Computed values

Formula & Symmetry & Functional & Remark & Result \\
\hline
VBaN₃ & Cmcm & r2SCAN meta-GGA & - & unit-cell volume (20 atoms) 312.2 Å³ \\
ZnCdO₂ & P3m1 & PET-MAD-S 1.6 (machine-learned potential) & - & cell volume 166.7 Å³; number of formula units Z 3 \\
Ca₂Cs₃F₇ & I4/mmm & r2SCAN+rVV10 & - & cell volume (24 atoms) 474.2 Å³ \\
SiSSe & Ima2 & DFT-LDA & doubtful: it relaxed to a cell whose proportions differ from the given one's by over 8% & conventional cell volume 296.3 Å³; number of atoms in the cell 12 \\
Mg₆S₅Te & C2 & r2SCAN meta-GGA & - & conventional cell volume 582.2 Å³; number of formula units Z 2 \\
HfTa₃O₈ & I4/mmm & r2SCAN meta-GGA & - & cell volume 248.7 Å³; number of formula units Z 2 \\
hafnium zirconate & P4/nbm & r2SCAN meta-GGA & - & volume of the conventional unit cell 131.7 Å³; number of atoms in the cell 12 \\
FeCoAs & P4/nmm & r2SCAN-L & - & unit cell volume 75.35 Å³; number of atoms in the cell 6 \\
Bi₂Mg₄N & I4/mmm & HSE06 hybrid DFT & - & conventional cell volume (Z = 2) 282.7 Å³ \\
Li₂BaSe₂ & I4/mmm & r2SCAN meta-GGA & - & conventional cell volume (10 atoms) 233.5 Å³; volume per atom 23.35 Å³ \\
Sn₂In₄Au₃ & P-3m1 & SCAN & - & unit cell volume (9 atoms) 209.4 Å³ \\
Cu₂ZrP₂ & P-3m1 & r2SCAN+rVV10 & - & unit cell volume (Z = 1) 76.35 Å³; volume per atom 15.27 Å³ \\
Ag3Sn & Fm-3m & PW91 & - & conventional cell volume (Z = 4) 313.3 Å³ \\
Ba3CdInSb4 & Cm & SevenNet-0 (machine-learned potential) & - & volume of the conventional unit cell 661.1 Å³; number of atoms in the cell 18; volume per atom 36.73 Å³ \\
Mn2ZnAl & P4/mmm & PET-OMat-S (machine-learned potential) & - & unit cell volume 53.43 Å³; number of atoms in the cell 4 \\
Ni₁₀Mg₂AsP₃ & C2 & DFT (PBEsol) & - & volume of the conventional unit cell 391.9 Å³; number of formula units Z 2 \\
W₂HfSe₈ & P-3m1 & DFT-LDA & - & conventional cell volume (Z = 1) 296.9 Å³; volume per atom 26.99 Å³ \\
La2Pd15Ag2 & R-3m & r2SCAN meta-GGA & - & unit cell volume (hexagonal axes, 57 atoms) 989.0 Å³ \\
Y₄Se₃ & R-3m & DFT (PBEsol) & - & unit cell volume (hexagonal axes) 522.1 Å³; number of formula units Z 3 \\
HgAg₂SiTeSe₃ & Cm & r2SCAN+rVV10 & - & unit cell volume 422.2 Å³; number of formula units Z 2 \\
BAl₄PSb₄ & R3m & MACE-MPA-0 (machine-learned potential) & - & unit-cell volume (hexagonal axes) 765.4 Å³; number of atoms in the cell 30; volume per atom 25.51 Å³ \\
SnSi₂Ge₃ & F222 & GFN1-xTB (tight binding) & - & volume of the conventional unit cell 588.8 Å³; number of formula units Z 4 \\
SnCa₃O₄ & P2₁/m & r2SCAN meta-GGA & - & unit cell volume 1173 Å³; number of formula units Z 10 \\
Sn₃Tl₅ & P4/mmm & DFT-LDA & - & volume of the conventional unit cell (8 atoms) 216.0 Å³; volume per atom 26.99 Å³ \\